Simulation summary

At the SevenNet-l3i5 (machine-learned potential) level, BaAl2Ti2O8 (P-3) shows a cell volume of 219.9 Å³ and a number of atoms in the cell of 13. According to r2SCAN, cadmium titanate (R3c) has a volume of the unit cell (hexagonal axes) of 339.2 Å³, a number of atoms in the cell of 30 and a volume per atom of 11.31 Å³. According to HSE06+D3, brannerite-type magnesium metavanadate has a cell volume (18 atoms) of 196.2 Å³. At the PET-MAD-S 1.6 (machine-learned potential) level, K6NbPSe8 (R3) shows a unit cell volume (hexagonal axes, 48 atoms) of 1532 Å³ and a volume per atom of 31.91 Å³. At the r2SCAN level, Al6PSb5 (P3m1) shows a volume of the conventional unit cell of 334.5 Å³ and a number of atoms in the cell of 12. At the r2SCAN+rVV10 level, Cs5Ti2S6 (C2/c) shows a volume of the unit cell (Z = 4) of 1941 Å³. At the PET-OMAD-S (machine-learned potential) level, Zr3CN2 (C2/m) shows a cell volume of 145.3 Å³ and a number of formula units Z of 2. At the PET-OMat-S (machine-learned potential) level, Ni2CuSn (F-43m) shows a cell volume V of 214.2 Å³ and a number of formula units Z of 4. According to PBEsol, VCo7 (P-6m2) (remark: doubtful) has a cell volume (Z = 1) of 83.64 Å³. According to r2SCAN, Zn3CdPb4As6Sb2 (P1) has a cell volume V of 464.5 Å³ and a number of formula units Z of 1. At the r2SCAN level, clinosafflorite (cobalt diarsenide) shows a unit cell volume (Z = 4) of 184.0 Å³. At the r2SCAN level, β-platinum dioxide (Pnnm) shows a cell volume V of 64.32 Å³ and a number of atoms in the cell of 6. At the PBE level, Na2BiSbSe4 (Imma) shows a volume of the unit cell (32 atoms) of 859.9 Å³. According to HSE06, Zr2CrWTa4C8 (P-1) has a cell volume of 178.5 Å³, a number of formula units Z of 1 and a volume per atom of 11.16 Å³. At the r2SCAN level, SrCu9Au4 (P-31m) shows a cell volume (Z = 1) of 223.3 Å³. According to PBEsol, MgPdGa (P-6m2) has a unit-cell volume of 48.48 Å³ and a number of atoms in the cell of 3. At the r2SCAN level, W5AuBi (P4mm) shows a cell volume (Z = 11) of 1432 Å³. According to PBEsol, HfNiRu5Zn (Amm2) has a unit-cell volume of 221.4 Å³ and a number of formula units Z of 2. At the r2SCAN+rVV10 level, Sc2GaAl3N6 (P3m1) shows a volume of the unit cell (12 atoms) of 113.3 Å³ and a volume per atom of 9.441 Å³. According to PBE, Co3Cu (C2/m) has a volume of the unit cell (8 atoms) of 89.77 Å³. At the SevenNet-0 (machine-learned potential) level, BaNi2GeAs (C2/m) shows a unit cell volume (20 atoms) of 405.9 Å³. At the MACE-MPA-0 (machine-learned potential) level, NiCu5Al2 (R-3m) shows a cell volume (hexagonal axes) of 295.0 Å³ and a number of formula units Z of 3. According to PET-OMAD-S (machine-learned potential), PdPtGeSi (Pm) has a conventional cell volume (Z = 2) of 122.8 Å³. At the PET-OMat-S+D3(BJ) (machine-learned potential) level, Pd3V2S8 (P-3m1) shows a conventional cell volume of 271.0 Å³ and a number of formula units Z of 1. At the r2SCAN level, TaNbP2 (Pmm2) shows a cell volume of 126.8 Å³ and a number of formula units Z of 2. At the r2SCAN+U level, CsNiO2 (Cmce) shows a conventional cell volume of 603.5 Å³ and a number of atoms in the cell of 32. At the PBEsol level, CsRb2Au3Bi2 (R-3m) shows a unit-cell volume (hexagonal axes, 24 atoms) of 806.8 Å³. At the SevenNet-0 (machine-learned potential) level, La2Al3Si (Pmm2) shows a unit cell volume (Z = 1) of 144.3 Å³. According to PBEsol, Al4SnSiTe2 (I-4) has a unit cell volume of 448.9 Å³, a number of atoms in the cell of 16 and a volume per atom of 28.06 Å³. At the r2SCAN+rVV10 level, KMgSb (P4/nmm) shows a cell volume V (Z = 2) of 188.3 Å³ and a volume per atom of 31.39 Å³. At the r2SCAN+rVV10 level, CsHTe (I4/m) shows a cell volume of 777.8 Å³, a number of formula units Z of 8 and a volume per atom of 32.41 Å³. According to MACE-MPA-0 (machine-learned potential), SrGeSe3 (R32) has a volume of the conventional unit cell (hexagonal axes) of 849.4 Å³ and a number of formula units Z of 6.